Computed values

Compound  Symmetry  Case  measured  Theory  Remark  Result
Y2AuGe2  P4/mbm  -  -  r²SCAN  -  lightness (L*) 76; CIELAB a* (+ red, − green) -1; b* 3; chroma in the CIE L*a*b* colour space 3
ZnGa2SeTe3  C2  -  -  HSE  -  density 5.408 g/cm^3; nearest-neighbor distance averaged over all atoms 2.545 Å; a-axis lattice constant 8.478 Å; lattice parameter b 11.60 Å; unit-cell edge length c 8.323 Å; ∠(a, c) of the conventional cell 90.31 °
spinel MnSc2Se4  -  -  -  r²SCAN  -  maximum phonon frequency 301 cm-1; average phonon frequency ⟨ω⟩ 159 cm-1; first-moment Debye temperature 305 K; width of the largest phonon bandgap 7 cm-1; vibrational zero-point energy 29.5 meV atom⁻¹; constant-volume specific heat (Cv, 298 K) 0.358 kJ/(kg K)
SrMg2Bi2  I4/mmm  -  -  r2SCAN+rVV10 shifted to the HSE06 gap  -  calculated absorption edge offset above E_g 0.39 eV; direct-transition absorption onset at α = 10 × 10⁴ cm⁻¹ 1.72 eV; optical absorption coefficient for vertical transitions at a wavelength of 589 nm 35 per μm; ideal solar cell efficiency η (thickness L = 0.5 μm, direct absorption) 9.6 %
Mo3S4/4H-SiC(0001) Schottky contact  -  -  -  r²SCAN  -  interface energy per unit area 2.00 J/m^2
V2MoSe6  C2/m  -  -  r2SCAN+rVV10  -  ⟨V_Bader⟩(V) 9.4 Å^3; ⟨V_Bader⟩(Mo) 14.0 Å^3; ⟨V_Bader⟩(Se) 25.4 Å^3
tungsten trioxide  Pbcm  -1.5% uniaxial strain along [100]  -  GGA-PBEsol  without LO-TO splitting  highest Γ-point phonon frequency 1038 cm-1
Cu4Al  P2_13  -  -  r²SCAN  -  C11 200 GPa; C12 118 GPa; C44 67.8 GPa
orthorhombic vanadium pentoxide  Pmmn  -  electronic permittivity 4  r²SCAN  -  high-frequency dielectric constant ε_∞ 5.01; lowest optical phonon frequency 66 cm-1; highest Γ-point phonon frequency including LO–TO splitting 1109 cm-1; largest principal refractive index 2.43; maximum principal value of the vanadium Born effective charge tensor 6.62 e
Au4ZnIn  Imma  -  -  r²SCAN  -  ε_2^inter(0.5 eV) 82; ε_2^inter(0.75 eV) 40; ε_2^inter(1 eV) 28; ε_2^inter(1.25 eV) 26; ε_2^inter(1.5 eV) 22; ε_2^inter(2 eV) 8.2
Mg2Zr2Zn  I4/mmm  -  -  r²SCAN  -  real permittivity ε′ at 633 nm -2.6; absorptive part ε_2 of the complex permittivity for 633 nm light 20
GaAl3PAs3  Cm  -1.5% biaxial strain in the (010) plane  -  r²SCAN  without LO-TO splitting  highest Γ-point phonon frequency 433 cm-1